DFT results

K2Ru(SO4)2·6H2O in P21/c
functional: HSE06
theoretical minimum direct band gap: 4.15 eV
theoretical SOC-corrected band gap: 4.08 eV

cubic Ba2ZrTiO6 in Fm-3m, cubic
functional: r²SCAN
electronic dielectric constant: 5.13
ionic dielectric constant: 125
index of refraction: 2.26
birefringence: 0.000
sub-gap reflectivity R: 0.150
αe: 19.0 Å³ per formula unit

monoclinic CsMg2Cl5 in C2, monoclinic
functional: PBEsol
bulk elastic modulus: 6 GPa

monoclinic Y3C2 in C2/m, monoclinic
functional: r²SCAN
cell volume per atom: 21.3 Å^3/atom

orthorhombic La3InSb in Fmmm, orthorhombic, 121Sb Mössbauer parameters
functional: r²SCAN+rVV10
Sb Mössbauer isomer shift with respect to InSb: 1.21 mm/s
electric quadrupole interaction parameter eQV_zz for antimony: -2.26 mm/s
principal EFG component Vzz at the Sb site: 5.16 ×10²¹ V/m²
ηQ(Sb): 0.30

SmAuSn in P63mc
functional: r²SCAN
samarium 5d density of states at the Fermi energy per eV per samarium atom: 0.27
gold 5d density of states at the Fermi energy per eV per gold atom: 0.034
tin 5s density of states at the Fermi energy per eV per tin atom: 0.003
tin 5p density of states at the Fermi energy per eV per tin atom: 0.073

tetragonal AgFeS2 in I-42d, tetragonal
functional: r²SCAN
square root of the per-axis mean-square displacement (MSD) of Ag at 298 K: 0.172 angstrom
square root of the per-axis mean-square displacement (MSD) of Fe at 298 K: 0.113 angstrom
square root of the per-axis mean-square displacement (MSD) of S at 298 K: 0.125 angstrom

tetragonal GaAlN2 in I-42d, tetragonal, electron transport
functional: r²SCAN with spin–orbit coupling
(S²σ/τ)_max at T = 600 K subject to abs(S) ≥ 100 μV/K: 5.8 ×10¹⁰ W/(m K² s)
(S²σ/τ)_max at T = 900 K subject to abs(S) ≥ 100 μV/K: 16 ×10¹⁰ W/(m K² s)